[DFT (r2SCAN)] gold(III) oxide chloride in R-3, no. 148: bulk modulus K = 54 GPa
[r2SCAN+rVV10] Ga5As3Se3 in Pmm2, no. 25: bulk modulus K = 54 GPa
[DFT (r2SCAN)] Ti3RhP2 in P-4m2: bulk modulus K = 184 GPa
[DFT (r2SCAN)] Ba3In2O5Se in P4/mmm, no. 123: bulk modulus K = 81 GPa
[DFT (r2SCAN)] YScO2(O2) in Cm: bulk modulus K = 172 GPa
[DFT (r2SCAN)] SrTe3O8 in P42/m, no. 84: bulk modulus K = 97 GPa
[r2SCAN+D4] Li3Cu(C6H4O3N)4·4H2O in P1, no. 1: bulk modulus K = 20 GPa
[DFT-PBEsol] Rb2MgZnF6 (rubidium magnesium zinc fluoride) in Fm-3m, no. 225: bulk modulus K = 76 GPa
[DFT (r2SCAN)] NbV2Ga4 in I4/mmm: bulk modulus K = 138 GPa
[DFT (r2SCAN)] intermetallic SrPt2ZnIn in I-4m2, no. 119: bulk modulus K = 94 GPa
[DFT (r2SCAN)] CaSi2B2O8 in P-1, no. 2: bulk modulus K = 169 GPa; vs measured: CaSi2B2O8 (danburite, Pnma): bulk modulus = 113.6 GPa (single crystal, isothermal, K' fixed at 4, single-crystal X-ray diffraction)
[r2SCAN+rVV10] LaHBr2 in P63/mmc, no. 194: bulk modulus K = 26 GPa
[DFT-PBEsol] intermetallic TaIr2Ga in P4/mmm, no. 123: bulk modulus K = 273 GPa
[r2SCAN+U] CaV2O4 (calcium vanadium oxide) in Fddd, no. 70: bulk modulus K = 114 GPa
[r2SCAN+U] Mg2FeNb2O8 (magnesium iron niobium oxide) in C2/c, no. 15: bulk modulus K = 143 GPa
[DFT (r2SCAN)] intermetallic HfNi9Sn2 in P4/mmm, no. 123: bulk modulus K = 191 GPa